When Cd2STe (space group P3m1) is calculated with PBE0, the theoretical lowest direct bandgap is 1.398 eV.

We ran DFT (PBE) on Y2Cu3Be4 (space group R-3m) and found that its ρ is 5.34 g/cm^3, its formation energy with respect to competing phases is 121 meV/atom, its E_coh per atom is 3.87 eV/atom and its DOS at the Fermi level is 0.51 per eV per atom.

When Nb2W3 (space group R-3m) is calculated with DFT (PBEsol), the elastic constant C33 is 366.8 GPa, the elastic constant C44 is 116.0 GPa, the polarization-averaged intraband plasma energy is 6.986 eV, the ħω_p,ab is 7.040 eV, the c-axis unscreened plasma energy is 6.877 eV and the orientationally averaged ρλ figure of merit is 8.276 10⁻¹⁶ Ω m².

When V3Te4 (space group C2/m) is calculated with r²SCAN+rVV10 (remark: the magnetic order is undecided), the maximum on-site magnetic moment is 2.15 μ_B, the volume magnetization μ_0M is 0.00 T, the spin polarization ratio at the Fermi energy (absolute value) is 0.0 % and the energy gain of the FM state over the most stable alternative spin configuration is -3 meV per magnetic atom.

We ran DFT (PBEsol) on K3PdC2 (space group Pmmm) and found that its enthalpy of formation is 0.18 eV/atom.

We ran r²SCAN+rVV10 on Ca3BaOCl6 (space group P63mc) and found that its net spin moment is 0.00 μB/atom.

When TaLiN2 (space group P3m1) is calculated with DFT (r2SCAN), the ρ is 8.05 g/cm^3, the formation energy with respect to competing phases is 74 meV/atom and the E_coh per atom is 5.98 eV/atom.

We ran DD-RSH-CAM on MgNaP (space group P4/nmm) and found that its theoretical DD-RSH-CAM E_g(min. direct) − E_g(fundamental) is 0.00 eV.

We ran DFT (PBEsol) on PbSnPt3TeS (space group R3m) (2/2 superlattice) (remark: doubtful: it relaxed to a cell whose proportions differ from the given one's by over 8%) and found that its volume is 21.2 Å^3/atom.

When Cu2TaHf (space group P-6m2) is calculated with PET-OMAD-S (machine-learned potential), the volume is 15.8 Å^3/atom.

When GaYN2 (space group P-4m2) is calculated with PBEsol on HSE06 bands with spin–orbit coupling (remark: doubtful), the electron mobility averaged over all directions at room temperature is 503.9 cm2/V·s, the in-plane (basal) electron mobility at room temperature is 490.9 cm2/V·s, the average in-plane electron mobility at room temperature (strain plane) is 490.9 cm2/V·s, the mobility of holes in the c direction at room temperature is 58.23 cm2/V·s and the out-of-plane hole mobility at room temperature (normal to the strain plane) is 58.23 cm2/V·s.

When Re3Ti3Si2B (space group P-62m) is calculated with DFT (PBE), the ρ is 10.48 g/cm^3, the formation energy with respect to competing phases is -7 meV/atom, the E_coh per atom is 6.81 eV/atom and the DOS at the Fermi level is 0.53 per eV per atom.

When YLaO3 (space group P-6m2) is calculated with DFT-LDA, the volume is 19.8 Å^3/atom.

We ran a learned potential, Reuss's bound at 300 K, on a structure that the potential relaxed and DFT didn't on Bi3CdZr5 (space group P63/mcm) and found that its K_R (300 K, MLIP) is 105.8 GPa.

We ran GW (G0W0@PBEsol) on half-Heusler PtTiGe (space group F-43m) and found that its theoretical lowest direct bandgap is 2.206 eV.

When zinc-blende AlAs (space group F-43m) (-1.5% biaxial strain in the (001) plane) is calculated with DFT (PBEsol), the K_0 is 77 GPa. Experimentally, unstrained AlAs (zincblende, F-43m) has a bulk modulus of 77 GPa.